DFT results

Task: estimate the DFT-r2SCAN result for AgCu2TaTeSe3 [Cm, monoclinic].
Answer: unit cell volume 413.3 Å³ and number of formula units Z 2